Computed values

Compound  Symmetry  Theory  Result
Cs2GdCl5  No. 63  r2SCAN+rVV10  cell volume 1173 Å³; number of atoms in the cell 32; volume per atom 36.66 Å³
GaAl3As4  No. 9  MACE-MPA-0+D3(BJ) (machine-learned potential)  unit cell volume 729.8 Å³; number of formula units Z 4
Rh2GeSb  No. 31  r2SCAN  volume of the conventional unit cell 135.1 Å³; number of formula units Z 2
PbMnO(BO3)  No. 62  r2SCAN+U  unit cell volume 349.7 Å³; number of formula units Z 4
α-quartz SiO2  -  PBE  conventional cell volume 120.3 Å³; number of formula units Z 3
Li3PS4  No. 121  RPBE+D3  unit-cell volume 306.9 Å³; number of formula units Z 2
B3N2As  No. 119  PBE  volume of the unit cell (12 atoms) 99.36 Å³
Ta3AlC2  P63/mmc  r2SCAN  cell volume 158.5 Å³; number of atoms in the cell 12
RuNiAu5Al  No. 25  PBEsol  volume of the unit cell 123.0 Å³; number of formula units Z 1
WMo  No. 166  PBEsol  unit-cell volume (hexagonal axes) 95.67 Å³; number of formula units Z 3; volume per atom 15.94 Å³
ZnO  P42/mnm  rigid-ion Morse (force field)  unit-cell volume 97.17 Å³; number of formula units Z 4
MgTeCl6  No. 163  r2SCAN+rVV10  unit cell volume (16 atoms) 418.4 Å³
Ti6Mo2Al3Co  No. 65  EAM (force field)  unit cell volume (Z = 2) 405.2 Å³
BaAg2Sn3  No. 191  r2SCAN+SOC  cell volume 162.0 Å³; number of atoms in the cell 6
SrScO  No. 63  r2SCAN  volume of the conventional unit cell 1587 Å³; number of atoms in the cell 60; volume per atom 26.45 Å³
In5NAs2Sb2  R3m  HSE06  unit cell volume (hexagonal axes, Z = 3) 846.9 Å³
VMoN2  Amm2  PBEsol  volume of the unit cell (Z = 4) 146.2 Å³
Cd2PdO4  Pbam  r2SCAN  unit cell volume (Z = 2) 169.0 Å³; volume per atom 12.07 Å³
Ge2BiAlS5  No. 156  rev-vdW-DF2  cell volume (9 atoms) 188.9 Å³; volume per atom 20.99 Å³
B2 MgPd  -  EAM (force field)  unit cell volume 35.90 Å³; number of atoms in the cell 2
SiSn  No. 216  PBEsol  unit cell volume 215.5 Å³; number of formula units Z 4; volume per atom 26.94 Å³
Co8PdPtNi4  No. 6  EAM (force field)  volume of the conventional unit cell 163.8 Å³; number of atoms in the cell 14
AgBi2O2Br3  No. 139  r2SCAN+rVV10  unit-cell volume 354.2 Å³; number of atoms in the cell 16
ordered PbS0.6Se0.4  No. 71  MACE-MPA-0 (machine-learned potential)  cell volume 569.3 Å³; number of atoms in the cell 20